DFT results

Ga2Se2S in Cc was studied in r2SCAN, where its average partial charge on gallium by Bader partitioning equals 1.15 e, its average partial charge on selenium by Bader partitioning equals -0.72 e and its average partial charge on sulfur by Bader partitioning equals -0.86 e.

Hf4In2BN in P-3m1 was studied in r2SCAN, where its average partial charge on hafnium by Bader partitioning equals 1.52 e, its average partial charge on indium by Bader partitioning equals -0.91 e, its average partial charge on boron by Bader partitioning equals -2.19 e and its average partial charge on nitrogen by Bader partitioning equals -2.05 e.

Mg3Ga4Al4 in Immm was studied in r2SCAN, where its average partial charge on magnesium by Bader partitioning equals 1.53 e, its average partial charge on gallium by Bader partitioning equals -2.25 e and its average partial charge on aluminum by Bader partitioning equals 1.10 e.

Within r2SCAN, LaPt2Ge2 in P4/nmm is found to have an average partial charge on lanthanum by Bader partitioning of 1.65 e, an average partial charge on platinum by Bader partitioning of -1.10 e and an average partial charge on germanium by Bader partitioning of 0.27 e.